| Crystal | Theory | Remark | Result |
|---|---|---|---|
| MgTe/CdMgTe (Cd fraction 0.75) heterojunction on CdTe(001) | HSE06 + spin-orbit coupling | - | conduction band lineup (second layer measured from the first layer) -0.784 eV; valence band lineup (first layer measured from the second layer) -0.508 eV; theoretical energy gap of the first layer 2.935 eV; theoretical energy gap of the second layer 1.643 eV |
| MgSe/MgS0.3125Se0.4375Te0.25 heterojunction on InP(001) | HSE06 + spin-orbit coupling | - | conduction band lineup (second layer measured from the first layer) 0.0618 eV; valence band lineup (first layer measured from the second layer) -0.680 eV; theoretical energy gap of the first layer 3.52 eV; theoretical energy gap of the second layer 2.91 eV |
| Ge/Si0.03125Ge0.875Sn0.09375 on Si0.5Ge0.5(001) | HSE06 + spin-orbit coupling | - | conduction band lineup (second layer measured from the first layer) -0.080 eV; valence band lineup (first layer measured from the second layer) -0.211 eV; theoretical energy gap of the first layer 0.681 eV; theoretical energy gap of the second layer 0.390 eV |
| InGaAs (In fraction 0.875)/In0.3125Ga0.6875As0.75Sb0.25 heterojunction on InP(001) | HSE06 + spin-orbit coupling | - | conduction band lineup (second layer measured from the first layer) 0.286 eV; valence band lineup (first layer measured from the second layer) -0.160 eV; theoretical energy gap of the first layer 0.369 eV; theoretical energy gap of the second layer 0.495 eV |
| In0.25Al0.75As0.4375Sb0.5625/AlSb heterojunction on Al0.4375Ga0.5625Sb(001) | HSE06 + spin-orbit coupling | - | conduction band lineup (second layer measured from the first layer) 0.240 eV; valence band lineup (first layer measured from the second layer) -0.075 eV; theoretical energy gap of the first layer 1.329 eV; theoretical energy gap of the second layer 1.494 eV |
| GaP/GaAs0.0625P0.875Sb0.0625 heterojunction on GaP(001) | HSE06 + spin-orbit coupling | - | conduction band lineup (second layer measured from the first layer) -0.055 eV; valence band lineup (first layer measured from the second layer) -0.316 eV; theoretical energy gap of the first layer 2.218 eV; theoretical energy gap of the second layer 1.847 eV |
| Al0.8125Ga0.1875As0.75Sb0.25/In0.25Ga0.75As on GaAs(001) | HSE06 + spin-orbit coupling | - | conduction band lineup (second layer measured from the first layer) -0.374 eV; valence band lineup (first layer measured from the second layer) -0.095 eV; theoretical energy gap of the first layer 1.419 eV; theoretical energy gap of the second layer 0.950 eV |
| β-AlIn0.25Ga0.75O3/β-(Al0.375Ga0.625)2O3 heterojunction on β-Ga2O3(001) | a dielectric-dependent hybrid + spin-orbit coupling | - | conduction band lineup (second layer measured from the first layer) 0.103 eV; theoretical energy gap of the first layer 5.71 eV; theoretical energy gap of the second layer 5.71 eV |
| β-Ga2O3/β-Al1.5In0.5O3 on β-Ga2O3(010) | a dielectric-dependent hybrid + spin-orbit coupling | - | conduction band lineup (second layer measured from the first layer) 0.812 eV; theoretical energy gap of the first layer 5.04 eV; theoretical energy gap of the second layer 6.08 eV |
| AlGaAs (Al fraction 0.1875)/Al0.375Ga0.625As0.125P0.875 heterojunction on GaAs(001) | HSE06 + spin-orbit coupling | - | conduction band lineup (second layer measured from the first layer) -0.130 eV; valence band lineup (first layer measured from the second layer) 0.353 eV; theoretical energy gap of the first layer 1.534 eV; theoretical energy gap of the second layer 1.758 eV |
| NaSbO3/LaAl0.75Ga0.25O3 heterojunction on SrTiO3(001) | a dielectric-dependent hybrid + spin-orbit coupling | this method failed a lab check: barrier for electrons | conduction band lineup (second layer measured from the first layer) 2.984 eV |
| In0.1875Ga0.8125P0.5625Sb0.4375/InP heterojunction on InP(001) | HSE06 + spin-orbit coupling | - | conduction band lineup (second layer measured from the first layer) -0.307 eV; valence band lineup (first layer measured from the second layer) 0.671 eV; theoretical energy gap of the first layer 1.020 eV; theoretical energy gap of the second layer 1.384 eV |
| AlGaAs (Al fraction 0.4375)/Al0.875Ga0.125As0.75P0.25 heterojunction on GaAs(001) | HSE06 + spin-orbit coupling | - | conduction band lineup (second layer measured from the first layer) -0.324 eV; valence band lineup (first layer measured from the second layer) 0.340 eV; theoretical energy gap of the first layer 1.916 eV; theoretical energy gap of the second layer 1.932 eV |
| AlN/InAlN (In fraction 0.25) heterojunction on GaN(0001) | HSE06 + spin-orbit coupling | - | conduction band lineup (second layer measured from the first layer) -1.255 eV; theoretical energy gap of the first layer 5.080 eV; theoretical energy gap of the second layer 3.569 eV |
| In0.8125Ga0.1875As0.5625P0.4375/InGaP (In fraction 0.9375) heterojunction on InP(001) | HSE06 + spin-orbit coupling | - | conduction band lineup (second layer measured from the first layer) 0.208 eV; valence band lineup (first layer measured from the second layer) 0.277 eV; theoretical energy gap of the first layer 0.880 eV; theoretical energy gap of the second layer 1.36 eV |
| LaGa0.75Sc0.25O3/K0.5Na0.5TaO3 heterojunction on SrTiO3(001) | a dielectric-dependent hybrid + spin-orbit coupling | this method failed a lab check: barrier for electrons | conduction band lineup (second layer measured from the first layer) -2.663 eV |
| GeSn (Sn fraction 0.125)/Ge heterojunction on Ge(110) | HSE06 + spin-orbit coupling | - | conduction band lineup (second layer measured from the first layer) 0.185 eV; valence band lineup (first layer measured from the second layer) 0.266 eV; theoretical energy gap of the first layer 0.266 eV; theoretical energy gap of the second layer 0.716 eV |
| β-Al0.75In0.5Ga0.75O3/β-(In0.125Ga0.875)2O3 heterojunction on β-Ga2O3(−201) | a dielectric-dependent hybrid + spin-orbit coupling | - | conduction band lineup (second layer measured from the first layer) -0.247 eV; theoretical energy gap of the first layer 4.969 eV; theoretical energy gap of the second layer 4.871 eV |
| β-(In0.125Ga0.875)2O3/β-AlIn0.5Ga0.5O3 heterojunction on β-AlIn0.5Ga0.5O3(010) | a dielectric-dependent hybrid + spin-orbit coupling | - | conduction band lineup (second layer measured from the first layer) 0.293 eV; theoretical energy gap of the first layer 4.784 eV; theoretical energy gap of the second layer 5.136 eV |
| ZnSeTe (Te fraction 0.5)/MgSe heterojunction on InP(001) | HSE06 + spin-orbit coupling | - | conduction band lineup (second layer measured from the first layer) 0.138 eV; valence band lineup (first layer measured from the second layer) 1.447 eV; theoretical energy gap of the first layer 1.938 eV; theoretical energy gap of the second layer 3.524 eV |
| AlAs0.1875P0.8125/In0.0625Ga0.9375P on Al0.375Ga0.625P(001) | HSE06 + spin-orbit coupling | - | conduction band lineup (second layer measured from the first layer) 0.591 eV; valence band lineup (first layer measured from the second layer) -0.458 eV; theoretical energy gap of the first layer 2.050 eV; theoretical energy gap of the second layer 2.183 eV |
| In0.5Al0.3125Ga0.1875As/InP on InP(001) | HSE06 + spin-orbit coupling | - | conduction band lineup (second layer measured from the first layer) -0.007 eV; valence band lineup (first layer measured from the second layer) 0.277 eV; theoretical energy gap of the first layer 1.114 eV; theoretical energy gap of the second layer 1.384 eV |
| InGaAs (In fraction 0.6875)/In0.1875Ga0.8125As0.6875Sb0.3125 heterojunction on InP(110) | HSE06 + spin-orbit coupling | - | conduction band lineup (second layer measured from the first layer) 0.270 eV; valence band lineup (first layer measured from the second layer) -0.249 eV; theoretical energy gap of the first layer 0.500 eV; theoretical energy gap of the second layer 0.521 eV |
| SiGe (Ge fraction 0.9375)/SiGe (Ge fraction 0.6875) heterojunction on Ge(110) | HSE06 + spin-orbit coupling | - | conduction band lineup (second layer measured from the first layer) -0.010 eV; valence band lineup (first layer measured from the second layer) 0.163 eV; theoretical energy gap of the first layer 0.740 eV; theoretical energy gap of the second layer 0.893 eV |